r2SCAN meta-GGA run on monoclinic CsZn4(BO3)(PO4)2 (P2_1/m) finished: electron occupation of the 5p subshell per cesium atom = 6.0, centroid of the occupied Cs 5p PDOS (E_VBM = 0) = -5.97 eV, electron occupation of the 3d subshell per zinc atom = 9.9, centroid of the occupied Zn 3d PDOS (E_VBM = 0) = -4.01 eV, electron occupation of the 2p subshell per boron atom = 1.0, centroid of the occupied B 2p PDOS (E_VBM = 0) = -4.49 eV
r2SCAN meta-GGA run on orthorhombic Cs2HPO3 (Pnma) finished: electron occupation of the 2p subshell per oxygen atom = 5.1, centroid of the occupied O 2p PDOS (E_VBM = 0) = -1.93 eV
r2SCAN meta-GGA run on monoclinic KNb(PO4)2 (C2/c) finished: electron occupation of the 3p subshell per potassium atom = 6.0, centroid of the occupied K 3p PDOS (E_VBM = 0) = -10.54 eV, electron occupation of the 4d subshell per niobium atom = 2.5, centroid of the occupied Nb 4d PDOS (E_VBM = 0) = -4.56 eV, electron occupation of the 3p subshell per phosphorus atom = 1.1, centroid of the occupied P 3p PDOS (E_VBM = 0) = -4.80 eV
r2SCAN+U run on monoclinic K3Ce(PO4)2 (P2_1/m) finished: electron occupation of the 3p subshell per phosphorus atom = 1.0, centroid of the occupied P 3p PDOS (E_VBM = 0) = -6.93 eV, electron occupation of the 2p subshell per oxygen atom = 5.0, centroid of the occupied O 2p PDOS (E_VBM = 0) = -4.59 eV
r2SCAN meta-GGA run on orthorhombic PdTiO4 (Cmmm) finished: electron occupation of the 4d subshell per palladium atom = 7.8, band center ε_4d − EF of occupied Pd states = -4.54 eV, electron occupation of the 3d subshell per titanium atom = 1.9, band center ε_3d − EF of occupied Ti states = -4.24 eV, electron occupation of the 2p subshell per oxygen atom = 4.8, band center ε_2p − EF of occupied O states = -3.71 eV
r2SCAN+U run on triclinic K2Co(H2P2O7)2·2H2O (P-1) finished: electron occupation of the 3p subshell per potassium atom = 6.0, centroid of the occupied K 3p PDOS (E_VBM = 0) = -11.84 eV, electron occupation of the 3d subshell per cobalt atom = 7.2, centroid of the occupied Co 3d PDOS (E_VBM = 0) = -1.98 eV, electron occupation of the 1s subshell per hydrogen atom = 0.4, centroid of the occupied H 1s PDOS (E_VBM = 0) = -7.94 eV
r2SCAN meta-GGA run on ScV6Ge6 (P6/mmm) finished: electron occupation of the 3d subshell per scandium atom = 2.0, band center ε_3d − EF of occupied Sc states = -1.85 eV, electron occupation of the 3d subshell per vanadium atom = 4.0, band center ε_3d − EF of occupied V states = -1.74 eV, electron occupation of the 4s subshell per germanium atom = 1.4, band center ε_4s − EF of occupied Ge states = -8.83 eV
r2SCAN meta-GGA run on tetragonal ZrNb2Ge2 (P4/mbm) finished: electron occupation of the 4d subshell per zirconium atom = 3.0, band center ε_4d − EF of occupied Zr states = -2.25 eV, electron occupation of the 4d subshell per niobium atom = 4.4, band center ε_4d − EF of occupied Nb states = -2.50 eV, electron occupation of the 4s subshell per germanium atom = 1.2, band center ε_4s − EF of occupied Ge states = -9.81 eV
r2SCAN meta-GGA run on wurtzite-derived manganese germanium nitride finished: electron occupation of the 3d subshell per manganese atom = 5.3, centroid of the occupied Mn 3d PDOS (E_VBM = 0) = -2.17 eV, electron occupation of the 4s subshell per germanium atom = 0.7, centroid of the occupied Ge 4s PDOS (E_VBM = 0) = -9.53 eV, electron occupation of the 4p subshell per germanium atom = 1.2, centroid of the occupied Ge 4p PDOS (E_VBM = 0) = -5.40 eV
r2SCAN+rVV10 run on K2Sb4S7 (C2/c) finished: electron occupation of the 3p subshell per potassium atom = 6.0, centroid of the occupied K 3p PDOS (E_VBM = 0) = -13.06 eV, electron occupation of the 5s subshell per antimony atom = 1.8, centroid of the occupied Sb 5s PDOS (E_VBM = 0) = -8.14 eV, electron occupation of the 5p subshell per antimony atom = 2.5, electron occupation of the 3p subshell per sulfur atom = 4.7
r2SCAN meta-GGA run on Na3In3IrO8 (R-3m) finished: electron occupation of the 2p subshell per oxygen atom = 5.0, centroid of the occupied O 2p PDOS (E_VBM = 0) = -3.49 eV
r2SCAN meta-GGA run on hexagonal TiNbSnC (P6_3mc) finished: electron occupation of the 3d subshell per titanium atom = 2.9, band center ε_3d − EF of occupied Ti states = -2.71 eV, electron occupation of the 4d subshell per niobium atom = 4.2, band center ε_4d − EF of occupied Nb states = -3.20 eV, electron occupation of the 5s subshell per tin atom = 1.4, band center ε_5s − EF of occupied Sn states = -7.99 eV
r2SCAN meta-GGA run on TiCoCu (Cmcm) finished: electron occupation of the 3d subshell per titanium atom = 2.9, band center ε_3d − EF of occupied Ti states = -2.04 eV, electron occupation of the 3d subshell per cobalt atom = 8.0, band center ε_3d − EF of occupied Co states = -1.71 eV, electron occupation of the 3d subshell per copper atom = 9.7, band center ε_3d − EF of occupied Cu states = -3.47 eV
r2SCAN meta-GGA run on tetragonal Sr2Rh4GaSb3 (P-4m2) finished: electron occupation of the 4d subshell per rhodium atom = 8.6, band center ε_4d − EF of occupied Rh states = -2.55 eV, electron occupation of the 4s subshell per gallium atom = 1.3, band center ε_4s − EF of occupied Ga states = -6.54 eV, electron occupation of the 4p subshell per gallium atom = 2.2, band center ε_4p − EF of occupied Ga states = -3.00 eV
r2SCAN meta-GGA run on trigonal KGaSiO4 (P31c) finished: electron occupation of the 3p subshell per silicon atom = 0.9, centroid of the occupied Si 3p PDOS (E_VBM = 0) = -3.60 eV, electron occupation of the 2p subshell per oxygen atom = 5.1, centroid of the occupied O 2p PDOS (E_VBM = 0) = -2.10 eV
r2SCAN meta-GGA run on tetragonal YPd14Bi (P4/mmm) finished: electron occupation of the 6p subshell per bismuth atom = 2.9, band center ε_6p − EF of occupied Bi states = -4.54 eV